CaCu2O3 [Cmmm]; rev-vdW-DF2; near-Fermi-level density of states (DOS, window half-width ≈ 0.2 eV): 0.332 states/eV per atom
CsO3SbSr [P3]; DFT (r2SCAN); net spin moment: 0.00 μ_B/atom
SrAl2O4 [P21], Pr on Sr's site, site 2a at 0.2 0 0.03, in the growth that favours it most; r2SCAN with HSE06 band edges (remark: further charges may be stable); energy of formation for net charge +1 with the electron chemical potential at the VBM: -3.99 eV; energy of formation for net charge 0 with the electron chemical potential at the VBM: 1.06 eV; energy of formation for net charge -1 with the electron chemical potential at the VBM: 7.97 eV
O8Sr6Ti [Fm-3m], Li replacing Sr (Li_Sr), optimal growth conditions for forming the defect; r2SCAN with HSE06 band edges; energy of formation for net charge +1 with the electron chemical potential at the VBM: 0.53 eV; energy of formation for net charge 0 with the electron chemical potential at the VBM: 1.29 eV; energy of formation for net charge -1 with the electron chemical potential at the VBM: 2.39 eV
AuCsKP [P21/m]; r2SCAN+rVV10; electron effective mass along [010]: 0.20 m_e; electron effective mass in a direction tilted 4 degrees from the a axis: 0.45 m_e; electron effective mass in a direction tilted 4 degrees from the perpendicular to the ab plane: 0.79 m_e
Ag2Ge2Pr [I4/mmm]; DFT (r2SCAN); 5d orbital population per Pr atom (occupied states): 2.2; centroid of the occupied Pr 5d PDOS (EF = 0): -2.49 eV; 4d orbital population per Ag atom (occupied states): 9.8; centroid of the occupied Ag 4d PDOS (EF = 0): -5.39 eV; 4s orbital population per Ge atom (occupied states): 1.4; centroid of the occupied Ge 4s PDOS (EF = 0): -9.09 eV
ScMg2In [P4/mmm]; DFT (r2SCAN); intraband plasma frequency: 5.05 eV; root-mean-square Fermi velocity: 6.38 ×10⁵ m/s; ρλ: 13.3 ×10⁻¹⁶ Ω m²; lowest free-carrier plasma energy: 4.68 eV; Drude plasma energy (maximum over directions): 5.22 eV; ρλ product along the best axis: 12.5 ×10⁻¹⁶ Ω m²
MgTe [Pmmn]; r2SCAN+rVV10; phonon cutoff frequency: 311 1/cm; highest Γ-point LO phonon wavenumber: 299 1/cm; ⟨ωph⟩: 156 1/cm; Debye temperature from the mean phonon frequency: 300 K; largest phonon DOS gap: 39 1/cm; vibrational zero-point energy: 29.0 meV per atom [expt.: MgTe (phase not stated): zone-centre LO phonon 292 cm⁻¹ (300 K, Raman spectroscopy)]